Calculated properties

cesium silver gallium bromide (Cs2AgGaBr6) (R-3m) was studied in r2SCAN+rVV10, where its unit-cell volume (hexagonal axes) equals 1907 Å³ and its number of atoms in the cell equals 60.